Calculated properties

Within r2SCAN+rVV10, C12H8Br2GeN2 (C2/c) is found to have a unit cell volume (100 atoms) of 1165 Å³.
Sc2ZnN (P4/nmm) was studied in r2SCAN, where its conventional cell volume (8 atoms) equals 120.5 Å³.
Within r2SCAN+D3(BJ)-ATM+SOC, Ta5Mo (P2/m) is found to have a unit-cell volume (Z = 1) of 104.7 Å³ and a volume per atom of 17.45 Å³.
Ba2CeAg5S6 (C2/m) was studied in r2SCAN, where its unit cell volume (28 atoms) equals 667.2 Å³ and its volume per atom equals 23.83 Å³.
cubic SrTiO3 (Pm-3m) was studied in r2SCAN, where its unit cell volume (5 atoms) equals 59.92 Å³ and its volume per atom equals 11.98 Å³.
half-Heusler HfNiPb was studied in PBEsol, where its volume of the unit cell (Z = 4) equals 229.5 Å³ and its volume per atom equals 19.13 Å³.
Within vdW-DF-cx, BiSCl (P63mc) is found to have a volume of the conventional unit cell (6 atoms) of 165.9 Å³ and a volume per atom of 27.64 Å³.
Ti4SiC2S (Amm2) was studied in r2SCAN, where its conventional cell volume equals 203.6 Å³ and its number of atoms in the cell equals 16.
HgSnAs2 (I-42d) was studied in r2SCAN, where its unit cell volume equals 456.5 Å³ and its number of atoms in the cell equals 16.
Be27S26 (F-43m) was studied in r2SCAN, where its unit-cell volume (Z = 4) equals 3072 Å³.
In2NAs (P-4m2) was studied in PBEsol, where its volume of the conventional unit cell (Z = 1) equals 84.58 Å³ and its volume per atom equals 21.14 Å³.
Within TPSS, Au3AgCu2Sn2 (Pm) is found to have a volume of the conventional unit cell (8 atoms) of 139.5 Å³.
Lu12Zr11PO41N (P1) was studied in r2SCAN, where its volume of the unit cell (66 atoms) equals 931.3 Å³.
Within PET-OMat-S (machine-learned potential), Ag2Al (C2/m) is found to have a volume of the unit cell of 203.9 Å³ and a number of formula units Z of 4.
TbMgPt (P-62m) was studied in r2SCAN, where its conventional cell volume equals 190.9 Å³ and its number of atoms in the cell equals 9.
Li2Rh3 (Pnma) was studied in r2SCAN+rVV10, where its volume of the conventional unit cell (20 atoms) equals 270.4 Å³ and its volume per atom equals 13.52 Å³.